Computed values

strontium chromate(VI) (SrCrO$_4$) in I4$_1$/a, F incorporated on the O sublattice | r²SCAN with HSE06 band edges (remark: further charges may be stable) | ZPL energy for hole capture by the 0 charge state: 2.37 eV | relaxation energy for hole capture in charge state 0: 0.98 eV | ⟨ħω⟩ (h⁺ capture, initial q = 0): 74 meV | lower-bound Huang-Rhys factor for capture of a hole by the defect with charge 0: 13.2 | classical activation energy for non-radiative capture of a hole by the defect with charge 0: 0.49 eV | emission maximum assuming radiative hole capture by a center of charge 0: 1.38 eV
ZrSe$_2$I$_2$ in C2/m | GW (G0W0 from r²SCAN) | calculated minimum direct energy gap: 2.341 eV
GaSiPN$_4$ in Cc | first-order quasi-harmonic phonons in HSE06 (with r²SCAN's k-mesh correction) | lowest principal CTE at 300 K (HSE06): 1.2 ×10⁻⁶ K⁻¹ | maximum absolute principal thermal expansivity at 300 K from HSE06: 2 ×10⁻⁶ K⁻¹
CsBr$_2$F in P4/mmm | r²SCAN+rVV10 | electron effective mass m*: 0.43 m0
Ba$_3$SrTa$_2$O$_9$ in P$\bar{3}$m1, hole transport | HSE06 with spin–orbit coupling | thermopower at 600 K for a doping level of 1e+18 cm⁻³: 822 μV K⁻¹ | thermopower at 600 K for a doping level of 1e+19 cm⁻³: 624 μV K⁻¹ | thermopower at 600 K for a doping level of 1e+20 cm⁻³: 426 μV K⁻¹ | thermopower at 600 K for a doping level of 1e+21 cm⁻³: 228 μV K⁻¹
MnSi$_2$(P$_2$O$_7$)$_3$ in P2$_1$/c | r²SCAN+U | crystal density: 3.21 g/cm³ | ΔE vs. competing phases: 6 meV per atom
2H-copper(I) gallium oxide in P6$_3$/mmc, +2% uniaxial deformation along [0001], cell otherwise fixed | r²SCAN0 | calculated band gap: 3.27 eV; vs experimental value: unstrained CuGaO2 (delafossite): optical gap = 3.6 eV (direct absorption edge)
LaNiSb in P63/mmc | r2SCAN meta-GGA | electric field gradient V$_{zz}$ at La: -2.89 ×10²¹ V/m² | (V$_{xx}$ − V$_{yy}$)/V$_{zz}$ at the La site: 0.00 | magnitude of the La quadrupole coupling constant: 14.4 MHz | highest nuclear quadrupole resonance frequency of lanthanum: 3.09 MHz | electric field gradient V$_{zz}$ at Ni: 5.14 ×10²¹ V/m² | (V$_{xx}$ − V$_{yy}$)/V$_{zz}$ at the Ni site: 0.00
Cu3NiO6 in Cmmm | r²SCAN+U | ⟨V$_{Bader}$⟩(Cu): 8.3 Å3 | ⟨V$_{Bader}$⟩(Ni): 8.6 Å3 | ⟨V$_{Bader}$⟩(O): 10.7 Å3
Zn3CrN4 in Pmn21, at 600 K | r2SCAN meta-GGA | κ$_L$,a: 13 W/mK | lattice thermal conductivity along the b axis: 12 W/mK | κ$_{lat}$ (c axis): 13 W/mK
2H-MoSe2 in P63/mmc, at 600 K | r²SCAN+rVV10 | κ$_L$,a: 24 W/mK | lattice thermal conductivity along the b axis: 24 W/mK | κ$_{lat}$ (c axis): 1.6 W/mK
SrIr$_2$Sn$_2$ in P4/nmm | r2SCAN meta-GGA | real relative permittivity (n² − k²) at 633 nm: -4.5 | imaginary relative permittivity (2nk) at 633 nm: 15
Cu2MoTe4 in I-43m | r2SCAN meta-GGA | crystal density: 4.59 g/cm³ | ΔE vs. competing phases: 70 meV per atom | cohesive energy E$_c$: 3.33 eV per atom
Cs$_2$RbSnF$_6$ in R$\bar{3}$m | r2SCAN meta-GGA | electric field gradient V$_{zz}$ at Rb: -1.73 ×10²¹ V/m² | (V$_{xx}$ − V$_{yy}$)/V$_{zz}$ at the Rb site: 0.00 | magnitude of the Rb quadrupole coupling constant: 5.58 MHz | highest nuclear quadrupole resonance frequency of rubidium: 2.79 MHz
Cr$_4$GeC$_2$S in P$\bar{6}$m2 | r2SCAN meta-GGA | electric field gradient V$_{zz}$ at S: 3.87 ×10²¹ V/m² | (V$_{xx}$ − V$_{yy}$)/V$_{zz}$ at the S site: 0.00 | magnitude of the S quadrupole coupling constant: 6.50 MHz | highest nuclear quadrupole resonance frequency of sulfur: 3.25 MHz
Ga$_5$N$_3$As$_2$ in Cm | r2SCAN meta-GGA | cell volume per atom: 15.2 A^3/atom